Simulation summary

Mg3Pd2Ga9 in Immm / r²SCAN / CIELAB lightness: 85 / colour parameter a*: 1 / CIELAB b* (+ yellow, − blue): -1 / chroma C*: 2
Cu4AuZn5 in P4/mmm / r²SCAN / CIELAB lightness: 85 / colour parameter a*: 19 / CIELAB b* (+ yellow, − blue): 19 / chroma C*: 27
As₂La₄PTe in P2/m / r2SCAN+rVV10 / CIELAB lightness: 62 / colour parameter a*: 1 / CIELAB b* (+ yellow, − blue): -2 / chroma C*: 2
Sr2NiGa2 in C2/m / r²SCAN / CIELAB lightness: 79 / colour parameter a*: 1 / CIELAB b* (+ yellow, − blue): 6 / chroma C*: 6
Er₂RhSi₃ in P6₃/mmc / r²SCAN / CIELAB lightness: 76 / colour parameter a*: 1 / CIELAB b* (+ yellow, − blue): 4 / chroma C*: 4
Al₃Ge₂IrLa₃ in P6̄2m / r²SCAN / CIELAB lightness: 76 / colour parameter a*: -1 / CIELAB b* (+ yellow, − blue): -2 / chroma C*: 2
GaLaPdPt in P3̄m1 / r²SCAN / CIELAB lightness: 71 / colour parameter a*: 7 / CIELAB b* (+ yellow, − blue): -1 / chroma C*: 7
Ga₅Ir₂ in C2/c / r²SCAN / CIELAB lightness: 76 / colour parameter a*: 2 / CIELAB b* (+ yellow, − blue): 1 / chroma C*: 2
Au₂DyIn in Fm3̄m / r²SCAN / CIELAB lightness: 90 / colour parameter a*: -4 / CIELAB b* (+ yellow, − blue): 18 / chroma C*: 19
B₂O₆Ra₂Yb in C2/m / r²SCAN / CIELAB lightness: 37 / colour parameter a*: 1 / CIELAB b* (+ yellow, − blue): 5 / chroma C*: 5
La6As2P3Te in C2/m / r2SCAN+rVV10 / CIELAB lightness: 63 / colour parameter a*: 2 / CIELAB b* (+ yellow, − blue): -1 / chroma C*: 3
Ga₃InSr in Cmcm / r²SCAN / CIELAB lightness: 82 / colour parameter a*: -1 / CIELAB b* (+ yellow, − blue): 3 / chroma C*: 3
YScZn in I4mm / r²SCAN / CIELAB lightness: 77 / colour parameter a*: -2 / CIELAB b* (+ yellow, − blue): 1 / chroma C*: 2
Ba₂GaGe₃Mg₄ in P4̄m2 / r²SCAN / CIELAB lightness: 69 / colour parameter a*: -2 / CIELAB b* (+ yellow, − blue): -9 / chroma C*: 9
Ag₅Ga in C2/m / r²SCAN / CIELAB lightness: 91 / colour parameter a*: 2 / CIELAB b* (+ yellow, − blue): 6 / chroma C*: 6
YNi5Al7 in Imm2 / r²SCAN / CIELAB lightness: 75 / colour parameter a*: 3 / CIELAB b* (+ yellow, − blue): -1 / chroma C*: 3